With DD-r2SCANH, we obtain for Pt replacing Ag (PtAg) (5-fold site) in Ag2HPO4 (#151) (1 out of 6) a calculated gap between filled and empty levels of 2.299 eV, a net spin moment of the cell of 1 μB and a largest spin moment on one atom of 0.364 μB.

Calculations on a neutral As vacancy (site 2 of 2) in In5N2As2Sb (Cm) (30-atom cell) with PBEsol yield a density of states within about 0.4 eV of the Fermi level of 0.152 states/eV per atom.